Computed values

crystal & space group & case & theory & remark & result & experiment \\
\hline
La3UO6Cl3 & P6_3/m, #176 & - & r²SCAN+SOC & - & hole-band spin splitting 0.00 meV; valence-band spin-splitting coefficient α 0.00 eV Å; conduction band spin-splitting energy 0.00 meV; spin-splitting parameter α of the conduction band 0.00 eV Å & - \\
CaTi2O4 & Cmcm, #63 & - & HSE & - & magnitude of the largest Ti magnetic moment within atomic spheres 0.64 Bohr magnetons & - \\
B20 iron germanide & P2_13, #198 & - & BEEF-vdW & - & ΔEf -0.01 eV/atom & - \\
beta-strontium cyanamide & - & - & r²SCAN & - & G-modulus 13 GPa; Young's modulus 36 GPa & - \\
wurtzite gallium phosphide & P6_3mc, #186 & antisite P on the Ga sublattice & DD-RSH-CAM & - & charge-state transition level (+2/+1) referenced to the VBM 1.01 eV; charge-state transition level (+2/+1) under the CBM 1.28 eV; charge-state transition level (+1/0) referenced to the VBM 1.13 eV; charge-state transition level (+1/0) under the CBM 1.17 eV; charge-state transition level (0/-1) referenced to the VBM 1.98 eV; charge-state transition level (0/-1) under the CBM 0.31 eV & - \\
Mo3CrB4 & Imm2, #44 & - & r²SCAN & - & elastic constant C11 528 GPa; elastic constant C12 156 GPa; elastic constant C13 174 GPa; elastic constant C22 555 GPa; elastic constant C23 171 GPa; elastic constant C33 557 GPa & - \\
BeZnSn2As4 & I-42m & - & r²SCAN & - & average Bader charge of Be 1.57 e; average Bader charge of Zn 0.58 e; average Bader charge of Sn 0.82 e; average Bader charge of As -0.95 e & - \\
BaAgAu2 & R-3m, #166 & - & r²SCAN & metallic, and in good metals electrons carry most of the heat & K/μ 2.59; speed of sound (longitudinal) 2.89 km s⁻¹; transverse acoustic velocity 1.46 km s⁻¹; Debye velocity 1.64 km s⁻¹; Debye temperature TD 163 K; κph,min 0.36 W m⁻¹ K⁻¹ & - \\
K2ZrF4Br2 & I4/mmm, #139 & - & LDA & doubtful & directionally averaged hole effective mass (harmonic mean) 0.709 mₑ & - \\
cubic potassium tantalate & - & - & r²SCANh & - & second-order elastic constant C33 476 GPa; second-order elastic constant C44 111 GPa; second-order elastic constant C66 111 GPa & C44 107.1 GPa \\
Ge–As–Sb–Te glass (33 at.% Ge, 30 at.% As, 6 at.% Sb and 31 at.% Te) & - & - & r²SCAN+rVV10 & a learned potential made the glass & density 5.42 g/cc & - \\
La2NiPt6Ge & C2/m, #12 & - & r²SCAN & - & mean atomic volume 19.9 A^3/atom & - \\